formula & space group & functional & result \\
\hline
monoclinic B$_2$PN & Cm & GFN1-xTB (tight binding) & volume of the unit cell (Z = 4) 142.3 Å³ \\
monoclinic Ca$_2$Os$_2$Ge$_2$C & C2/m & r²SCAN & volume of the unit cell (14 atoms) 254.3 Å³ \\